{"formula": "intermetallic Ba4ZnAu", "sg": "No. 123", "xc": "HISS", "calculated band gap [eV]": 0.0}
{"formula": "strontium hafnium sulfide (Sr2HfS4)", "sg": "No. 55", "xc": "r²SCAN+rVV10 and r²SCAN", "strongest infrared line [cm-1]": 144, "strongest infrared line's intensity [km/mol]": 883, "total infrared intensity [km/mol]": 3282, "highest polar longitudinal frequency [cm-1]": 344}
{"formula": "Ca6Pb2NF", "sg": "No. 225", "xc": "r²SCAN shifted to the HSE06 gap", "refractive index at long wavelengths": 3.74, "electronic permittivity": 14.0, "refractive index at 589 nm": 3.58, "onset of direct absorption at 1 per μm [eV]": 0.64, "calculated onset above band gap [eV]": 0.01, "onset of direct absorption at 10 per μm [eV]": 1.16}
{"formula": "MgH4O2Cl2", "sg": "No. 12", "xc": "DD-r²SCANH", "calculated smallest direct gap [eV]": 9.215}
{"formula": "FrAm(SeO4)2", "sg": "No. 2", "xc": "DFT-r2SCAN", "volume [Å³/atom]": 20}
{"formula": "titanium vanadium carbide (TiVC2)", "sg": "No. 166", "xc": "r²SCAN with the coupling to phonons", "Sommerfeld coefficient γ in r2SCAN, with any correction for spin-orbit coupling [mJ/(mol K²)]": 5.73}
{"formula": "GaSiAsO5", "sg": "No. 14", "xc": "r²SCAN+rVV10", "energy of formation [eV/atom]": -2.1}
{"formula": "MgZn3S4", "sg": "P-43m", "case": "electrons", "xc": "r²SCAN with spin–orbit coupling", "highest power factor over relaxation time (300 K) [×10¹⁰ W/(m K² s)]": 1.9, "highest power factor over relaxation time (600 K) [×10¹⁰ W/(m K² s)]": 5.2, "highest power factor over relaxation time (900 K) [×10¹⁰ W/(m K² s)]": 9.2}
{"formula": "CdI2-type VCl2", "sg": "No. 164", "xc": "r²SCAN+U+rVV10 and HSE06", "static permittivity": 4}
{"formula": "Rb3SiTe3", "sg": "No. 12", "xc": "r²SCAN+rVV10", "electron mass (at 3° from c) [m_e]": 0.46, "electron mass (along b) [m_e]": 0.66, "electron mass (at 3° from the normal to the bc plane) [m_e]": 0.82}
{"formula": "MgCr2Ge4O12", "sg": "No. 5", "xc": "r²SCAN+U", "energy above hull [meV/atom]": 59, "density [g/cm³]": 4.53}
{"formula": "barium palladium oxide (BaPdO3)", "sg": "No. 186", "case": "(11-20) face, 8.5 Å slab", "xc": "DFT-HSE06", "mean distance to the nearest neighbour [Å]": 2.114, "distance between the film's outermost nuclei [Å]": 8.104, "shortest distance between two atoms [Å]": 1.955}
{"formula": "tantalum molybdenum oxide (Ta2MoO6)", "sg": "No. 136", "xc": "HSE06, on the structure from r²SCAN, of the electrons alone, at long wavelengths", "birefringence": 1.072, "refractive index": 2.817}
{"formula": "yttrium indium oxide (Y6In3O2)", "sg": "No. 139", "xc": "DFT-r2SCAN", "shear modulus [GPa]": 33.1, "Young's modulus [GPa]": 85.9, "Poisson ratio": 0.30, "density [g/cm³]": 5.58, "hydrostatic bulk modulus [GPa]": 69.9, "universal anisotropy index": 0.58}
{"formula": "orthorhombic TiGe2(111)/monoclinic Cu2SiS3(010)", "xc": "r²SCAN+rVV10", "shortest distance across [Å]": 2.37, "interface dipole [eV]": -0.76}
{"formula": "CoP4O11", "sg": "No. 14", "xc": "r²SCAN+U", "electrons per atom (filled shells, Co 3d)": 7.1, "band centre from the valence band top (filled shells, Co 3d) [eV]": -2.04, "electrons per atom (filled shells, P 3p)": 1.1, "band centre from the valence band top (filled shells, P 3p) [eV]": -6.87, "electrons per atom (filled shells, O 2p)": 4.9, "band centre from the valence band top (filled shells, O 2p) [eV]": -4.25}
{"formula": "titanium tantalum nitride (TiTaN2)", "sg": "No. 166", "xc": "revTPSS", "energy of formation [eV/atom]": -1.4}
{"formula": "IrSe2F", "sg": "C2/m", "xc": "DFT-r2SCAN", "rms displacement along one axis at 0 K (Ir) [Å]": 0.028, "rms displacement along one axis at 0 K (Se) [Å]": 0.038, "rms displacement along one axis at 0 K (F) [Å]": 0.062}
{"formula": "OsB2", "sg": "P63/mmc", "xc": "PBEsol with spin–orbit coupling", "plasma energy (a) [eV]": 3.0, "plasma energy (c) [eV]": 4.3}
{"formula": "Sc6SnAs2Te3", "sg": "No. 12", "xc": "DFT-r2SCAN", "states at Fermi level with spin-orbit coupling [per eV per atom]": 0.44}
{"formula": "Ba(SCN)Cl", "sg": "P21/m", "xc": "r²SCAN+U ΔSCF, scaled to measurement", "estimated energy of Ce³⁺'s lowest 4f-5d absorption [eV]": 3.78}
{"formula": "Pd5In2Sb", "sg": "I4/mmm", "xc": "DFT-r2SCAN", "electrons per atom (filled shells, Pd 4d)": 9.4, "band centre from the Fermi level (filled shells, Pd 4d) [eV]": -2.96, "electrons per atom (filled shells, In 5s)": 1.0, "band centre from the Fermi level (filled shells, In 5s) [eV]": -6.67, "electrons per atom (filled shells, In 5p)": 2.0, "band centre from the Fermi level (filled shells, In 5p) [eV]": -3.91}
{"formula": "h-MnInO3", "sg": "No. 185", "xc": "r²SCAN+U", "shear modulus [GPa]": 68.7, "Young's modulus [GPa]": 183, "Poisson ratio": 0.33, "density [g/cm³]": 6.24, "hydrostatic bulk modulus [GPa]": 184, "universal anisotropy index": 0.76}
{"formula": "orthorhombic SnS(100)/SnSe(100) (Pnma)", "xc": "r²SCAN+rVV10", "work of separation [J/m²]": 0.527, "shortest distance across [Å]": 3.39, "interface dipole [eV]": 0.0514}
{"formula": "intermetallic Au3Ag2In", "sg": "No. 187", "xc": "DFT-HSE06", "lowest optical phonon at the zone centre (negative if imaginary) [cm⁻¹]": 32.92}
{"formula": "tin telluride (Sn5Te6)", "sg": "No. 166", "xc": "r²SCAN+rVV10", "elastic constant (C11) [GPa]": 61.7, "elastic constant (C12) [GPa]": 28.5, "elastic constant (C13) [GPa]": 27.4, "elastic constant (C33) [GPa]": 43.3, "elastic constant (C44) [GPa]": 11.9, "elastic constant (C14) [GPa]": -5.6}
{"formula": "yttrium manganese indium selenide (YMnInSe3)", "sg": "No. 11", "case": "at T = 300 K", "xc": "r²SCAN+rVV10", "frequency below which heat is carried (50%) [cm-1]": 29, "frequency below which heat is carried (90%) [cm-1]": 142}
{"formula": "AgPbSbTe3", "sg": "No. 156", "xc": "r²SCANh", "calculated band gap [eV]": 0.7}
{"formula": "Sc4GeN3", "sg": "No. 194", "xc": "DFT-r2SCAN", "plasma frequency [eV]": 3.36, "rms Fermi velocity [×10⁵ m/s]": 6.28, "resistivity times mean free path [×10⁻¹⁶ Ω m²]": 28.3, "lowest plasma frequency [eV]": 1.42, "highest plasma frequency [eV]": 3.99, "resistivity times mean free path along best axis [×10⁻¹⁶ Ω m²]": 20.4}
{"formula": "Ti6TaAl5", "sg": "Cmmm", "xc": "optPBE-vdW", "energy of formation [eV/atom]": -0.3}
{"formula": "RbAg2PSe4", "sg": "I-42m", "xc": "r²SCAN+rVV10", "calculated band gap [eV]": 0.7}
{"formula": "β-KrF2", "xc": "r²SCAN+rVV10", "nearest neighbours (Kr–F) [Å]": 1.90}